DFT results

| Formula | Symmetry | Theory | Remark | Result |
|---|---|---|---|---|
| Ag$_2$Al$_2$Se$_3$S | C2, monoclinic | r2SCAN | - | volume of the conventional unit cell 377.9 Å³; number of formula units Z 2; volume per atom 23.62 Å³ |
| BaAg2SiSe2S2 | C2 | r2SCAN+rVV10 | - | volume of the conventional unit cell 386.9 Å³; number of formula units Z 2 |
| CsPt$_2$Zn$_3$ | Cmcm, orthorhombic | r2SCAN | - | volume of the conventional unit cell (Z = 4) 517.4 Å³ |
| Cd$_2$ICl$_3$ | C2/m, monoclinic | r2SCAN+rVV10 | - | volume of the conventional unit cell (24 atoms) 676.1 Å³ |
| Ti$_2$Pt | C2/m, monoclinic | r2SCAN | - | volume of the conventional unit cell (6 atoms) 95.13 Å³ |
| Pd3NiGe2Si2 | Pm | PBE | - | volume of the conventional unit cell (8 atoms) 122.5 Å³ |
| Au$_3$TaTe$_4$ | P-43m, cubic | r2SCAN+rVV10 | - | volume of the conventional unit cell 239.7 Å³; number of atoms in the cell 8 |
| NbAl | Cmmm, orthorhombic | r2SCAN+rVV10 | - | volume of the conventional unit cell (4 atoms) 66.33 Å³; volume per atom 16.58 Å³ |
| Fr$_4$CuBr$_3$ | Cmmm, orthorhombic | r2SCAN | - | volume of the conventional unit cell (Z = 2) 834.7 Å³ |
| Na$_2$PtP$_2$ | Cmcm, orthorhombic | PBEsol | - | volume of the conventional unit cell 414.3 Å³; number of formula units Z 4 |
| Mg$_4$CuBi$_2$Sb$_3$ | Pm, monoclinic | PET-OMAD-S (machine-learned potential) | - | volume of the conventional unit cell (Z = 1) 287.4 Å³ |
| delta′-strontium metasilicate | P2$_1$/c, monoclinic | r2SCAN+rVV10 | - | volume of the conventional unit cell (40 atoms) 538.8 Å³ |
| rubidium calcium fluoride (RbCaF$_3$) | P4/mbm, tetragonal | PET-MAD-S 1.6 (machine-learned potential) | - | volume of the conventional unit cell (Z = 2) 175.2 Å³ |
| Ir$_3$Zn$_2$ | R-3m, rhombohedral | PBEsol | - | volume of the conventional unit cell (hexagonal axes, 15 atoms) 206.3 Å³ |
| Ta$_2$Re$_5$ | C2/m, monoclinic | PBEsol | - | volume of the conventional unit cell 215.1 Å³; number of atoms in the cell 14; volume per atom 15.36 Å³ |
| TiAgAl5 | P4/mmm | PET-OMAD-S (machine-learned potential) | doubtful: it relaxed to a cell whose proportions differ from the given one's by over 8% | volume of the conventional unit cell 117.5 Å³; number of atoms in the cell 7 |
| ordered Mg₀.₂₅Hg₀.₇₅Se₀.₂₅S₀.₂₅Te₀.₅ | #6 | MACE-MPA-0 (machine-learned potential) | - | volume of the conventional unit cell (8 atoms) 258.4 Å³; volume per atom 32.30 Å³ |
| monoclinic V$_6$C$_5$ | C2/m, monoclinic | r2SCAN | - | volume of the conventional unit cell 213.2 Å³; number of atoms in the cell 22 |
| RbLiTeBr6 | P312 | PBEsol+D3 | doubtful: it relaxed to a cell whose proportions differ from the given one's by over 8% | volume of the conventional unit cell (Z = 1) 295.8 Å³; volume per atom 32.87 Å³ |
| GdTiSbO$_6$ | P312, trigonal | r2SCAN | - | volume of the conventional unit cell 115.0 Å³; number of formula units Z 1 |
| YSc$_4$AlN$_6$ | Cm, monoclinic | PBEsol | - | volume of the conventional unit cell (Z = 2) 271.9 Å³ |
| MgCu$_2$In | P6$_3$/mmc, hexagonal | PET-OMAD-S (machine-learned potential) | - | volume of the conventional unit cell (8 atoms) 130.2 Å³ |
| Zr$_4$Rh$_4$Sb$_3$As | P-43m, cubic | SevenNet-l3i5 (machine-learned potential) | - | volume of the conventional unit cell (12 atoms) 250.4 Å³ |
| BeCuAgGeSe$_4$ | I-4, tetragonal | HSE06 | - | volume of the conventional unit cell (Z = 2) 349.0 Å³; volume per atom 21.82 Å³ |
| AlSi$_5$B$_{23}$ | P1, triclinic | r2SCAN+rVV10 | - | volume of the conventional unit cell (Z = 1) 282.5 Å³; volume per atom 9.740 Å³ |
| Pr$_3$InC | Pm-3m, cubic | r2SCAN | - | volume of the conventional unit cell (Z = 1) 139.4 Å³ |
| Se$_4$S | P3$_2$21, trigonal | r2SCAN | - | volume of the conventional unit cell 433.4 Å³; number of formula units Z 3 |
| stishovite (SiO2) | P42/mnm | LDA | - | volume of the conventional unit cell (Z = 2) 46.14 Å³; volume per atom 7.689 Å³ |
| PdPtGe2 | Pmc21 | PBEsol | - | volume of the conventional unit cell 128.1 Å³; number of atoms in the cell 8 |
| Ti$_4$PtAg | Cmmm, orthorhombic | PBEsol | - | volume of the conventional unit cell (Z = 2) 191.9 Å³; volume per atom 15.99 Å³ |
| Ag2ZnSiTe4 | I-42m | r2SCAN+rVV10 | - | volume of the conventional unit cell 470.7 Å³; number of atoms in the cell 16 |
| La$_2$Cr$_2$CSi$_2$ | I4/mmm, tetragonal | vdW-DF3-opt2 | - | volume of the conventional unit cell (14 atoms) 252.1 Å³ |